Calculated properties

Within PBEsol, orthorhombic YRhB4 in Pbam is found to have a SC gap of 0.13 meV, a superconducting gap spread of 77 %, a London length λL of 77 nm, a ξ of 450 nm, an electronic specific heat coefficient γ including electron-phonon enhancement of 4.5 mJ/(K² mol of formula units) and a density of states at the Fermi level for both spins of 0.22 per eV per atom.